Calculated properties

formula	space group	method	shortest Ga–Cl distance [angstrom]	shortest Ga–S distance [angstrom]	shortest Hg–Cl distance [angstrom]
HgGaSCl	P3m1	r²SCAN+rVV10	2.12	2.31	3.57